Q: What does SevenNet-l3i5 (machine-learned potential) give for NpZn3 [Pm-3m] (remark: not the ground state)?
A: The unit cell volume is 77.23 Å³, the number of atoms in the cell is 4 and the volume per atom is 19.31 Å³.

Q: What does r2SCAN+U give for CsGdMnO3 [Cmcm]?
A: The unit cell volume (24 atoms) is 466.3 Å³.

Q: What does r2SCAN meta-GGA give for W4Cr5 [I4/mmm]?
A: The unit cell volume is 243.7 Å³, the number of formula units Z is 2 and the volume per atom is 13.54 Å³.

Q: What does DFT (PBE) give for Y3ScCu4 [Im-3m]?
A: The unit cell volume is 322.9 Å³ and the number of formula units Z is 2.

Q: What does MACE-MPA-0 (machine-learned potential) give for Ti12Ir2CuNi [Fm-3]?
A: The unit cell volume is 981.8 Å³ and the number of atoms in the cell is 64.

Q: What does GFN1-xTB (tight binding) give for InB3As4 [P-43m]?
A: The unit cell volume is 131.3 Å³ and the number of atoms in the cell is 8.

Q: What does PBE+D3(BJ) give for In2GaAlN4 [I-4]?
A: The unit cell volume is 212.0 Å³ and the number of formula units Z is 2.

Task: estimate the DFT (PBEsol) result for In2NP [Cm].
Answer: unit cell volume 476.7 Å³ and number of formula units Z 6

Q: What does DFT (PBEsol) give for CaNi3Al2 [P6/mmm]?
A: The unit cell volume (6 atoms) is 88.25 Å³ and the volume per atom is 14.71 Å³.

Q: What does r2SCAN+rVV10 give for Al2Si8C9O [Pmc21]?
A: The unit cell volume is 418.4 Å³, the number of formula units Z is 2 and the volume per atom is 10.46 Å³.

Task: estimate the r2SCAN meta-GGA result for SrBe2H6 [I4/mmm].
Answer: unit cell volume 392.8 Å³, number of formula units Z 4 and volume per atom 10.91 Å³

Task: estimate the SevenNet-0+D3(BJ) (machine-learned potential) result for LiAg2PCl6 [R3].
Answer: unit cell volume (hexagonal axes, 30 atoms) 936.8 Å³

Q: What does optB88-vdW give for Ti4Ta4CrMo [P-1]?
A: The unit cell volume (10 atoms) is 166.8 Å³.

Q: What does r2SCAN meta-GGA give for CaGeO3 [R-3]?
A: The unit cell volume (hexagonal axes, Z = 6) is 347.4 Å³ and the volume per atom is 11.58 Å³.

Task: estimate the DFT (PBEsol) result for ZnGeN2 [P21/c].
Answer: unit cell volume (Z = 4) 191.9 Å³

Q: What does MACE-MPA-0 (machine-learned potential) give for SnGeO4 [Pmmm]?
A: The unit cell volume is 134.8 Å³, the number of formula units Z is 2 and the volume per atom is 11.24 Å³.

Task: estimate the DFT (PBEsol) result for B20 CoSi [P213].
Answer: unit cell volume (8 atoms) 84.32 Å³ and volume per atom 10.54 Å³

Task: estimate the r2SCAN meta-GGA result for CsKNa2S2 [P4mm].
Answer: unit cell volume 169.6 Å³ and number of atoms in the cell 6

Task: estimate the HSE06 hybrid DFT result for Co5Li [P4/mmm].
Answer: unit cell volume 71.78 Å³ and number of formula units Z 1

Task: estimate the r2SCAN meta-GGA result for PuAg2 [Immm].
Answer: unit cell volume (Z = 4) 258.7 Å³

Q: What does DFT (PBEsol) give for In2SnSe [I-42d]?
A: The unit cell volume is 521.7 Å³ and the number of formula units Z is 4.

Task: estimate the r2SCAN meta-GGA result for Ba3TaVO8 [R3m].
Answer: unit cell volume (hexagonal axes) 652.5 Å³ and number of atoms in the cell 39

Q: What does AM05 give for YRu2GaSi [I4mm]?
A: The unit cell volume (10 atoms) is 168.4 Å³.

Q: What does HSE06 hybrid DFT give for Al5AsSe4 [Immm]?
A: The unit cell volume (20 atoms) is 388.1 Å³.

Q: What does r2SCAN meta-GGA give for Tl2AgGaF6 [R-3]?
A: The unit cell volume (hexagonal axes) is 476.1 Å³ and the number of atoms in the cell is 30.

Q: What does WC give for KMgBiH6 [P3m1]?
A: The unit cell volume (9 atoms) is 131.5 Å³.

Q: What does HSE06 hybrid DFT give for VTaGe [I4/mmm]?
A: The unit cell volume (Z = 4) is 191.9 Å³.

Task: estimate the DFT (PBEsol) result for Sr3YAl8 [P3m1].
Answer: unit cell volume (12 atoms) 265.3 Å³

Task: estimate the r2SCAN meta-GGA result for MgZn [Pm-3m].
Answer: unit cell volume 34.57 Å³, number of formula units Z 1 and volume per atom 17.29 Å³

Q: What does DFT (PBEsol) give for Cd6SeS2Te3 [P31m]?
A: The unit cell volume is 357.7 Å³, the number of atoms in the cell is 12 and the volume per atom is 29.81 Å³.

Task: estimate the r2SCAN+D4 result for MgCd2HgS4 [Pm].
Answer: unit cell volume 196.5 Å³ and number of formula units Z 1

Task: estimate the r2SCAN meta-GGA result for Zr5Pb3Sn [P63/mcm].
Answer: unit cell volume (Z = 2) 415.1 Å³